| compound | space group | system | method | result | experiment |
|---|---|---|---|---|---|
| FeCu6Zn12 | R-3 | - | DFT (r2SCAN) | convex hull distance ΔE_hull 50 meV per atom; cohesive energy E_c 2.46 eV/atom; electronic density of states at the Fermi level N(E_F) 0.27 per eV per atom; band value of the electronic specific heat coefficient 12.3 mJ/(mol K²); D_calc 8.09 g/cm³ | - |
| Eu3UO7 | P-1 | - | DFT (r2SCAN) | convex hull distance ΔE_hull 0.0 meV per atom; cohesive energy E_c 6.31 eV/atom; electronic density of states at the Fermi level N(E_F) 0.95 per eV per atom; band value of the electronic specific heat coefficient 24.6 mJ/(mol K²); D_calc 8.04 g/cm³; spin-orbit-corrected formation energy per atom -3.443 eV/atom | - |
| La3Ni2Si3 | Cmcm | - | r2SCAN, harmonic, at constant volume | isochoric heat capacity at 298 K from r2SCAN harmonic lattice dynamics 186.4 J/(mol K) | - |
| Ba5InBr5 | C2/m | - | r2SCAN+rVV10 | convex hull distance ΔE_hull 74 meV per atom; cohesive energy E_c 3.72 eV/atom; electronic density of states at the Fermi level N(E_F) 0.21 per eV per atom; band value of the electronic specific heat coefficient 5.4 mJ/(mol K²); D_calc 4.31 g/cm³ | - |
| Fe3Ir | Pmmn | - | PBEsol+DMFT | electronic specific-heat coefficient γ 18.576 mJ/(mol K²) | - |
| W2Au3P5 | Pmn21 | - | PET-MAD, harmonic, on a structure that the potential relaxed and DFT didn't | edge ratio ν_high/ν_low of the lowest-lying vibrational band gap predicted by an ML potential (1 for a gapless spectrum) 1.04; MLIP zero-point energy E_ZPE 40.3 meV per atom; vibrational entropy at 298 K from a machine-learning potential 317 J/(mol K) | - |
| Hf8RuTe6 | Pmmn | - | DFT (r2SCAN) | convex hull distance ΔE_hull 32 meV per atom; cohesive energy E_c 5.47 eV/atom; electronic density of states at the Fermi level N(E_F) 0.45 per eV per atom; band value of the electronic specific heat coefficient 15.9 mJ/(mol K²); D_calc 10.04 g/cm³; spin-orbit-corrected formation energy per atom -0.744 eV/atom | - |
| Ba2PdZn4Ge3 | P-4m2 | - | DFT (r2SCAN) | convex hull distance ΔE_hull 48 meV per atom; cohesive energy E_c 3.05 eV/atom; electronic density of states at the Fermi level N(E_F) 0.26 per eV per atom; band value of the electronic specific heat coefficient 6.0 mJ/(mol K²); D_calc 6.72 g/cm³ | - |
| Y5Br8 | C2/m | - | r2SCAN+rVV10 | convex hull distance ΔE_hull 54 meV per atom; cohesive energy E_c 4.33 eV/atom; electronic density of states at the Fermi level N(E_F) 0.26 per eV per atom; band value of the electronic specific heat coefficient 8.1 mJ/(mol K²); D_calc 4.41 g/cm³ | - |
| CeMgZr3N6 | P21/m | - | r2SCAN, quasi-harmonic to first order, at constant pressure, with the electrons' part, if any | C_P (r²SCAN, T = 300 K) 220 J/(mol K) | - |
| LaCe2MoN5 | I4/mcm | - | DFT (r2SCAN) | convex hull distance ΔE_hull 20 meV per atom; cohesive energy E_c 6.02 eV/atom; electronic density of states at the Fermi level N(E_F) 0.04 per eV per atom; band value of the electronic specific heat coefficient 0.81 mJ/(mol K²); D_calc 7.26 g/cm³ | - |
| Mo3Ir | Pm-3n | at 7.5 GPa | PBEsol+DMFT | electronic specific-heat coefficient γ 12.244 mJ/(mol K²) | - |
| tetragonal PbTiO3 | P4mm | - | PET-OMAD-S (machine-learned potential) | linear CTE α_avg (300 K) 4.415 ×10⁻⁶ K⁻¹; Grüneisen parameter at room temperature 0.201; heat capacity at room temperature under constant pressure 102.75 J/(mol K); entropy at 298.15 K 126.80 J/(mol K) | linear thermal expansion coefficient = -6 10⁻⁶/K (perovskite, ceramic), heat capacity = 104.4 J/(mol K) (298 K), standard entropy = 112 J/(mol K) (298 K) |
| Ni7Cu2 | P-31m | at 8 GPa | PBEsol+DMFT | electronic specific-heat coefficient γ 114.12 mJ/(mol K²) | - |
| Co2CuAl4 | I4/mmm | - | PBEsol+DMFT | electronic specific-heat coefficient γ 14.105 mJ/(mol K²) | - |
| YPS4 (yttrium thiophosphate) | I41/acd | - | DFT (r2SCAN) | constant-volume heat capacity (Cv, 50 K) 33.0 J/(mol K); constant-volume heat capacity (Cv, 100 K) 72.6 J/(mol K); constant-volume heat capacity (Cv, 200 K) 111.6 J/(mol K); constant-volume heat capacity (Cv, 298 K) 128.4 J/(mol K); constant-volume heat capacity (Cv, 600 K) 143.4 J/(mol K); constant-volume heat capacity (Cv, 1000 K) 147.0 J/(mol K) | - |